Crystal; Symmetry; Functional; Result
Ga4InAu3Sr2; P-4m2; r2SCAN; "shear modulus 28.3 GPa; Young's modulus 75.0 GPa; Poisson ratio 0.33; density 8.80 g/cm³; hydrostatic bulk modulus 71.5 GPa; universal anisotropy index 0.42"
Ni4Ca3P4; Immm; r2SCAN; "shear modulus 59.3 GPa; Young's modulus 150 GPa; Poisson ratio 0.27; density 4.56 g/cm³; hydrostatic bulk modulus 106 GPa; universal anisotropy index 0.22"
ordered Ta0.5Nb0.5P; Imm2; r2SCAN; "shear modulus 122 GPa; Young's modulus 306 GPa; Poisson ratio 0.25; density 8.80 g/cm³; hydrostatic bulk modulus 203 GPa; universal anisotropy index 0.34"
Hf2Mo2C3; R-3m; r2SCAN; "shear modulus 139 GPa; Young's modulus 355 GPa"
RuScP; P-62m; r2SCAN; "shear modulus 109 GPa; Young's modulus 275 GPa; Poisson ratio 0.25; density 6.58 g/cm³; hydrostatic bulk modulus 186 GPa; universal anisotropy index 0.02"
ZnAuNb; I4mm; r2SCAN; "shear modulus 66.0 GPa; Young's modulus 174 GPa; Poisson ratio 0.32; density 12.1 g/cm³; hydrostatic bulk modulus 162 GPa; universal anisotropy index 0.66"
Pd3Ti2; Cmcm; r2SCAN; "shear modulus 42.4 GPa; Young's modulus 117 GPa; Poisson ratio 0.39; density 8.94 g/cm³; hydrostatic bulk modulus 170 GPa; universal anisotropy index 2.5"
V4P7O24; P-1; r2SCAN+U; "shear modulus 49.1 GPa; Young's modulus 126 GPa; Poisson ratio 0.28; density 3.04 g/cm³; hydrostatic bulk modulus 95.3 GPa; universal anisotropy index 0.73"